DFT results

According to r2SCAN+rVV10, monoclinic Ba2ScUS6 (No. 14) has a magnetic moment per formula unit of 0.00 μB. At the GGA-PBEsol level, monoclinic Co3CuNi4 (No. 10) (remark: another spin order may be lower) shows a magnetic moment per formula unit of 7.39 μB. At the GGA-PBEsol level, LaGd5IrSe2 (Amm2) (remark: another spin order may be lower) shows a magnetic moment per formula unit of 36.61 μB. According to r2SCAN meta-GGA, Na7LiGe2O8 (P1) has a magnetic moment per formula unit of 0.00 μB. According to r2SCAN meta-GGA, monoclinic OsIrSiP3 (No. 6) has a magnetic moment per formula unit of 0.00 μB. According to r2SCAN+rVV10, monoclinic Nb3Te4Se2 (No. 12) has a magnetic moment per formula unit of 0.00 μB. At the r2SCAN meta-GGA level, tetragonal Zr9Co2P4 (No. 127) shows a magnetic moment per formula unit of 0.00 μB. At the HISS level, HfZrCo2Cu2Zn2 (P-4m2) (remark: another spin order may be lower) shows a magnetic moment per formula unit of 3.57 μB. According to r2SCAN meta-GGA, monazite-type calcium selenate has a magnetic moment per formula unit of 0.00 μB. According to r2SCAN meta-GGA, cubic MnPtCuGa (No. 216) has a magnetic moment per formula unit of 4.06 μB. According to LDA+U, hexagonal LiErTa (No. 194) (remark: another spin order may be lower) has a magnetic moment per formula unit of 2.58 μB. At the r2SCAN+rVV10 level, Pb2InTe2I (Immm) shows a magnetic moment per formula unit of 0.00 μB. At the rev-vdW-DF2 level, β-tin selenide (No. 63) shows a magnetic moment per formula unit of 0.00 μB. According to AM05, hexagonal Co2In (No. 194) (remark: another spin order may be lower) has a magnetic moment per formula unit of 2.55 μB. According to r2SCAN meta-GGA, B3 magnesium oxide has a magnetic moment per formula unit of 0.00 μB. According to r2SCAN meta-GGA, tetragonal NiPt6Sn (No. 123) has a magnetic moment per formula unit of 0.00 μB.